LiCuGe (I4mm) was studied in DFT (r2SCAN), where its crystallographic density D_x equals 5.90 g/cm3, its cohesive energy of the solid equals 3.22 eV/atom and its Fermi-level density of states equals 0.295 per eV per atom. Na2Ni3S4 (Immm) was studied in DFT (r2SCAN), where its crystallographic density D_x equals 3.94 g/cm3 and its cohesive energy of the solid equals 3.82 eV/atom. Within r²SCAN+rVV10, Zn4Te3Se (P-4m2) is found to have a crystallographic density D_x of 5.64 g/cm3 and a cohesive energy of the solid of 2.71 eV/atom. Within DFT (r2SCAN), NaRh4SbAs2 (P4/mmm) is found to have a crystallographic density D_x of 8.28 g/cm3, a cohesive energy of the solid of 4.43 eV/atom and a Fermi-level density of states of 0.23 per eV per atom. KTaMoO6 (Cmm2) was studied in DFT (r2SCAN), where its crystallographic density D_x equals 5.65 g/cm3, its energy above the lowest-energy combination of other phases equals 60 meV/atom and its cohesive energy of the solid equals 6.02 eV/atom. LiGa4 (I4/m) was studied in DFT-PBE, where its crystallographic density D_x equals 5.42 g/cm3, its cohesive energy of the solid equals 2.55 eV/atom and its Fermi-level density of states equals 0.33 per eV per atom. Measurements on YAl3 (phase not stated) find a density of 3.613 g/cm³ (X-ray density). α-YAl3 was studied in DFT (r2SCAN), where its crystallographic density D_x equals 3.59 g/cm3, its energy above the lowest-energy combination of other phases equals -27 meV/atom, its cohesive energy of the solid equals 4.19 eV/atom and its Fermi-level density of states equals 0.34 per eV per atom. PrPdP (P6_3/mmc) was studied in DFT (r2SCAN), where its crystallographic density D_x equals 7.49 g/cm3, its energy above the lowest-energy combination of other phases equals -58 meV/atom and its Fermi-level density of states equals 0.29 per eV per atom. Within DFT (r2SCAN), La2Be2TiO7 (P21) is found to have a crystallographic density D_x of 5.02 g/cm3, an energy above the lowest-energy combination of other phases of 103 meV/atom and a cohesive energy of the solid of 6.68 eV/atom. Within DFT (r2SCAN), Sr2NiIrO6 (I4/m) is found to have a crystallographic density D_x of 7.20 g/cm3, an energy above the lowest-energy combination of other phases of -33 meV/atom and a cohesive energy of the solid of 5.18 eV/atom. Within DFT (r2SCAN), KCrTe2 (R-3m) is found to have a crystallographic density D_x of 4.85 g/cm3, an energy above the lowest-energy combination of other phases of -38 meV/atom and a cohesive energy of the solid of 3.03 eV/atom. Within DFT (r2SCAN), LaPd (I4_1/amd) is found to have a crystallographic density D_x of 7.91 g/cm3, an energy above the lowest-energy combination of other phases of 20 meV/atom, a cohesive energy of the solid of 4.84 eV/atom and a Fermi-level density of states of 0.78 per eV per atom. Within DFT (r2SCAN), U2ScTiSi2 (P4/nmm) is found to have a crystallographic density D_x of 9.34 g/cm3, a cohesive energy of the solid of 5.33 eV/atom and a Fermi-level density of states of 0.62 per eV per atom. Within DFT (r2SCAN), KAlO2 (I-42d) is found to have a crystallographic density D_x of 2.83 g/cm3. Within r²SCAN+U, Tl3NiCl5 (Cmcm) is found to have a crystallographic density D_x of 5.86 g/cm3 and an energy above the lowest-energy combination of other phases of 46 meV/atom. Within DFT (r2SCAN), TaO2Cl (Cmcm) is found to have a crystallographic density D_x of 5.54 g/cm3, an energy above the lowest-energy combination of other phases of 18 meV/atom and a cohesive energy of the solid of 6.38 eV/atom. Within DFT (r2SCAN), MgZnO2 (P3m1) is found to have a crystallographic density D_x of 4.28 g/cm3, an energy above the lowest-energy combination of other phases of 53 meV/atom and a cohesive energy of the solid of 4.47 eV/atom. In the lab, TlOF (cubic, I213) shows a density of 9.9 g/cm³. TlOF (P4/nmm) was studied in DFT (r2SCAN), where its crystallographic density D_x equals 9.75 g/cm3, its energy above the lowest-energy combination of other phases equals 114 meV/atom, its cohesive energy of the solid equals 3.22 eV/atom and its Fermi-level density of states equals 0.09 per eV per atom. Ba2C2O (P-3m1) was studied in DFT-PBE, where its crystallographic density D_x equals 4.75 g/cm3, its energy above the lowest-energy combination of other phases equals 192 meV/atom and its cohesive energy of the solid equals 5.38 eV/atom. Within r²SCAN+rVV10, MgCdTe2 (I-42d) is found to have a crystallographic density D_x of 4.79 g/cm3 and a cohesive energy of the solid of 2.81 eV/atom. HfPdGe (Pnma) was studied in DFT (r2SCAN), where its crystallographic density D_x equals 11.81 g/cm3, its energy above the lowest-energy combination of other phases equals -128 meV/atom, its cohesive energy of the solid equals 5.64 eV/atom and its Fermi-level density of states equals 0.047 per eV per atom. AgIn3Bi (P4/nmm) was studied in DFT (r2SCAN), where its crystallographic density D_x equals 8.09 g/cm3, its energy above the lowest-energy combination of other phases equals 40 meV/atom, its cohesive energy of the solid equals 2.50 eV/atom and its Fermi-level density of states equals 0.36 per eV per atom. Na2CrCl4 (C2/c) was studied in r²SCAN+U, where its crystallographic density D_x equals 2.24 g/cm3. Within r²SCAN+rVV10, Ca3PdO4 (C2/m) is found to have a crystallographic density D_x of 4.58 g/cm3, an energy above the lowest-energy combination of other phases of 94 meV/atom and a cohesive energy of the solid of 5.37 eV/atom.